Simulation summary

formula, space group, theory, remark, result
Mg₂Zn₅AlOF₁₅, Pmm2, r2SCAN, -, cell volume V 266.2 Å³; number of atoms in the cell 24; volume per atom 11.09 Å³
Rb₃HCl₂, P3̄m1, r2SCAN, -, cell volume (6 atoms) 200.2 Å³
CePt, Cmcm, vdW-DF3-opt2, -, cell volume 185.0 Å³; number of atoms in the cell 8
KBaZrNbO₆, F4̄3m, SevenNet-0 (machine-learned potential), -, conventional cell volume 576.8 Å³; number of atoms in the cell 40; volume per atom 14.42 Å³
La₆Co₂Ru, C2/m, r2SCAN, -, volume of the conventional unit cell 524.0 Å³; number of formula units Z 2; volume per atom 29.11 Å³
Zn2Hf5N4, P63/mmc, r2SCAN, -, volume of the conventional unit cell 293.7 Å³; number of formula units Z 2; volume per atom 13.35 Å³
Zr4CrC2N3, I4mm, MACE-MPA-0 (machine-learned potential), not the ground state, unit cell volume 236.7 Å³; number of atoms in the cell 20
BiIrTe, P213, r2SCAN, -, cell volume V 283.3 Å³; number of formula units Z 4
VO₂(OH)·H₂O, Pc, r2SCAN+D4, -, unit cell volume (16 atoms) 131.0 Å³
In₄NP₂Sb, P3m1, r2SCAN, -, volume of the conventional unit cell (Z = 1) 200.9 Å³
Hf₃Si₃N₈, R3̄m, optB88-vdW, -, "volume of the conventional unit cell (hexagonal axes, 42 atoms) 454.7 Å³; volume per atom 10.83 Å³"
La₂PbZrO₆, R3, r2SCAN, -, conventional cell volume (hexagonal axes) 489.7 Å³; number of atoms in the cell 30; volume per atom 16.32 Å³
MnPdNi₂, P4/mmm, LDA, -, volume of the conventional unit cell 46.16 Å³; number of formula units Z 1
Co3FePdNi3, P4mm, HSE06, -, conventional cell volume 96.00 Å³; number of formula units Z 1
Zr₄AuGe, P4/mcc, PBEsol, -, volume of the unit cell 239.5 Å³; number of formula units Z 2; volume per atom 19.96 Å³
SrCa₃Sn₁₂, P4/mmm, r2SCAN, -, volume of the unit cell 432.8 Å³; number of formula units Z 1; volume per atom 27.05 Å³
TiRhNiCu, Pmmm, r2SCAN, -, cell volume 50.39 Å³; number of atoms in the cell 4
SnPbSeTe, P21/m, LDA, -, unit-cell volume (Z = 4) 458.3 Å³; volume per atom 28.65 Å³
Ba3ScRuO6, R-3c, r2SCAN, -, conventional cell volume (hexagonal axes) 1022 Å³; number of atoms in the cell 66; volume per atom 15.48 Å³
Mo2Se3Te, P3m1, rev-vdW-DF2, -, volume of the unit cell (6 atoms) 129.7 Å³; volume per atom 21.62 Å³
Fe₃Se₄, I4̄2m, r2SCAN, -, unit cell volume (Z = 2) 330.1 Å³
PbBiO₂(IO₃), Aem2, r2SCAN+rVV10, -, volume of the unit cell 1132 Å³; number of atoms in the cell 64
ScI₃, P2₁/c, r2SCAN+rVV10, -, cell volume (Z = 4) 716.3 Å³
RbAuCl₃, C2/m, r2SCAN+rVV10, -, unit cell volume 575.4 Å³; number of atoms in the cell 20